First-principles data

compound; space group; functional; result
tetragonal GdBi2O4Br; P4/mmm; r2SCAN; mean combined spin moment of each Gd atom and the polarization it induces 7 μB
tetragonal MgFe(SeO4)2; I-4m2; r2SCAN+U; mean combined spin moment of each Fe atom and the polarization it induces 4 μB
orthorhombic C2H6MnO6S; Fddd; r2SCAN+U+rVV10; mean combined spin moment of each Mn atom and the polarization it induces 5 μB
Zn2MnTe3; P3m1; r2SCAN; mean combined spin moment of each Mn atom and the polarization it induces 4.87 μB
monoclinic Ba2Ni(PO4)2; P2_1/c; r2SCAN+U; mean combined spin moment of each Ni atom and the polarization it induces 2 μB
Sc2CrInC; P4/mmm; r2SCAN; mean combined spin moment of each Cr atom and the polarization it induces 2.73 μB
tetragonal potassium vanadium sulfide K4VS4; P4_2/nmc; r2SCAN+rVV10; mean combined spin moment of each V atom and the polarization it induces 1 μB
cubic titanium cobalt rhodium germanide TiCoRhGe; F-43m; r2SCAN; mean combined spin moment of each Co atom and the polarization it induces 1.99 μB
triclinic barium silver gallium fluoride BaAg2GaF8; P-1; r2SCAN; mean combined spin moment of each Ag atom and the polarization it induces 0.50 μB
monoclinic potassium chromium zirconium sulfide KCrZrS4; Pm; r2SCAN; mean combined spin moment of each Cr atom and the polarization it induces 3 μB
orthorhombic barium iron nitride BaFeN3; Cmcm; r2SCAN; mean combined spin moment of each Fe atom and the polarization it induces 2.3 μB
Sc2RhAl3; P63/mmc; r2SCAN; mean combined spin moment of each Sc atom and the polarization it induces 0.16 μB
NiCoFeO4; Imma; r2SCAN; "mean combined spin moment of each Ni atom and the polarization it induces 1.72 μB; mean combined spin moment of each Fe atom and the polarization it induces 4.72 μB"
Ba2AgUO6; C2/m; r2SCAN; mean combined spin moment of each Ag atom and the polarization it induces 1 μB
KCaFeCl5; C2/c; r2SCAN+U+rVV10; mean combined spin moment of each Fe atom and the polarization it induces 4 μB
monoclinic lithium europium vanadium fluoride LiEuVF6; C2/c; r2SCAN+U; "mean combined spin moment of each Eu atom and the polarization it induces 6.9 μB; mean combined spin moment of each V atom and the polarization it induces 2.09 μB"
monoclinic strontium zirconium molybdenum oxide Sr2ZrMoO6; P2_1/c; r2SCAN+U; mean combined spin moment of each Mo atom and the polarization it induces 2 μB
orthorhombic europium aluminum selenide EuAl2Se4; Cccm; r2SCAN+U; mean combined spin moment of each Eu atom and the polarization it induces 6.98 μB
tetragonal barium lanthanum manganese oxide BaLa2Mn2O7; I4/mmm; r2SCAN; mean combined spin moment of each Mn atom and the polarization it induces 3.99 μB
monoclinic potassium technetium oxide K4TcO4; C2/m; r2SCAN; mean combined spin moment of each Tc atom and the polarization it induces 1 μB
tetragonal intermetallic Sc2Mg3Zr; P4/mmm; r2SCAN; "mean combined spin moment of each Sc atom and the polarization it induces 0.18 μB; mean combined spin moment of each Zr atom and the polarization it induces 0.09 μB"
Cs3FeSe3; Cmce; r2SCAN; mean combined spin moment of each Fe atom and the polarization it induces 4.7 μB